First-principles data

r²SCAN predicts that the complex formed by Ga replacing Al and Ti replacing Al in wurtzite AlN [P63mc] has an ε(+1/0) − Ev of 3.27 eV and an ε(0/−1) − Ev of 4.42 eV.
PBEsol predicts that monoclinic BaSr2Cd3O6 [C2] has a V/N of 17.9 Å3/atom.
PBEsol+DMFT predicts that Mn replacing Si (site 1 of 7) in 21R-SiC (3.57% Mn substitution) has a max. long-lived d moment (PM state) of 2.971 μB and a maximum equal-time d-shell moment of 3.276 μB.
r²SCAN predicts that tetragonal Sc6MgAl [P4/mmm] has a site-projected magnetic moment of Al of -0.06 μB.